Simulation summary

According to r2SCAN+rVV10, PtGeO4 [#12] has an ionization potential (IP) of the isolated layer of 7.96 eV, a single-layer electron affinity of 5.47 eV, a monolayer thickness excluding van der Waals radii of 1.93 Å, a relaxation strain of the exfoliated layer of -0.2 %, a bulk interlayer spacing of 4.34 Å and a distance of closest approach between atoms of different layers of 2.95 Å.